Simulation summary

r²SCAN with hybrid band edges predicts that a-Pr0.6Ge0.4O1.7 deposited on GaN (remark: a learned potential made the glass; 4f levels left out) has a valence band discontinuity (hole barrier) of 0.698 eV.
r²SCAN with HSE06 band edges predicts that a Pt3Ag gate electrode on a-SiO2 (remark: a learned potential made the glass; doubtful) has a hole Schottky barrier of 4.81 eV.
r²SCAN with hybrid band edges predicts that a-Si0.9B0.1O0.43N1.01 deposited on 4H-SiC (remark: a learned potential made the glass) has a valence band discontinuity (hole barrier) of 0.562 eV.
r²SCAN with HSE06 band edges gives crystalline Ta3HfN4 on amorphous Al2O3 with 7 O/nm² between them (remark: a learned potential made the glass; doubtful) a hole Schottky barrier of 3.277 eV.
r²SCAN with HSE06 band edges predicts that a crystalline Re3Ti gate electrode on a-ZrO2, with 4.5 interfacial O atoms per nm² (remark: a learned potential made the glass; doubtful) has a hole Schottky barrier of 3.767 eV.
r²SCAN with HSE06 band edges gives largely disordered CaW on amorphous HfO2 with 2 O/nm² between them (remark: a learned potential made the glass; doubtful) a hole Schottky barrier of 4.519 eV.
r²SCAN with HSE06 band edges gives a largely disordered Ti3Ni gate electrode on a-Al2O3, with 7 interfacial O atoms per nm² (remark: a learned potential made the glass; doubtful) a hole Schottky barrier of 4.963 eV.
r²SCAN+rVV10 with HSE06 band edges gives the VB(001)/Bi12SiO20(110) contact (remark: this method failed a lab check: a barrier's change between two metals on one substrate) a hole Schottky barrier of 2.69 eV.
r²SCAN with HSE06 band edges gives a SnTi gate electrode on a-HfSiO4 (remark: a learned potential made the glass; doubtful) a hole Schottky barrier of 4.639 eV.
r²SCAN with hybrid band edges gives a-La0.7Ta0.3O1.8 deposited on GaN (remark: a learned potential made the glass) a valence band discontinuity (hole barrier) of 0.37 eV.
r²SCAN with HSE06 band edges gives a Pt3Ru gate electrode on a-HfO2 (remark: a learned potential made the glass; doubtful) a hole Schottky barrier of 2.979 eV.
r²SCAN with HSE06 band edges gives a crystalline ZrC gate electrode on a-ZrO2, with 7 interfacial O atoms per nm² (remark: a learned potential made the glass; doubtful) a hole Schottky barrier of 4.136 eV.
r²SCAN with hybrid band edges gives a-MgTiO3 deposited on GaN (remark: a learned potential made the glass) a valence band discontinuity (hole barrier) of 1.194 eV.
r²SCAN with hybrid band edges predicts that amorphous Ti0.9Zr0.1O2 on GaSb (remark: a learned potential made the glass; this method failed its lab check) has a valence band discontinuity (hole barrier) of 3.571 eV.
r²SCAN with HSE06 band edges gives a crystalline Ti3YC4 gate electrode on a-Al2O3, with 7 interfacial O atoms per nm² (remark: a learned potential made the glass; doubtful) a hole Schottky barrier of 4.035 eV.
r²SCAN with hybrid band edges predicts that a-LaO0.91N0.39 deposited on GaN (remark: a learned potential made the glass) has a valence band discontinuity (hole barrier) of -0.686 eV.